compound, space group, method, remark, result
rhombohedral ordered ScTe0.5Se0.5, R-3m, r2SCAN, -, mass density 5.386 g/cm3; average nearest-neighbour interatomic distance 2.769 Å; unit cell dimension a 4.000 Å; lattice constant c 19.79 Å; shortest distance between scandium and a neighbouring atom 2.692 Å
orthorhombic Na2KBS3, Pmmn, r2SCAN + spin-orbit coupling, -, spin splitting of the valence band 0.00 meV; valence-band linear Rashba/Dresselhaus spin-splitting coefficient 0.00 eV Å; conduction-band spin splitting Δ_c 0.00 meV; conduction-band spin-splitting coefficient α 0.00 eV Å
amorphous Ta40Al31Hf29 oxide, -, r2SCAN+rVV10, a learned potential made the glass; this method failed its lab check; its conductivities tend to be low, vibrational thermal conductivity at 100 K in the Allen–Feldman model 0.353 W/m-K; vibrational thermal conductivity at 150 K in the Allen–Feldman model 0.494 W/m-K; vibrational thermal conductivity at 200 K in the Allen–Feldman model 0.601 W/m-K; vibrational thermal conductivity at 250 K in the Allen–Feldman model 0.683 W/m-K; vibrational thermal conductivity at 400 K in the Allen–Feldman model 0.823 W/m-K; vibrational thermal conductivity at 500 K in the Allen–Feldman model 0.870 W/m-K
triclinic C16H7CuN9, P-1, r2SCAN+rVV10, -, C45 0.5 GPa; C46 2.6 GPa; C56 -3.0 GPa